Crystal & Symmetry & Method & Remark & Net magnetic moment per formula unit [μB] \\
\hline
CoRhGe & Cmcm, No. 63 & DFT (PBEsol) & - & 0.00 \\
Cu2VO5 & P-1, No. 2 & DFT (r2SCAN) & - & 0.00 \\
BaAg2SnS4 & I222, No. 23 & hybrid DFT (HSE06) & - & 0.00 \\
TiAl3-type VPt3 & - & DFT (r2SCAN) & in its own antiferromagnetic order & 0.00 \\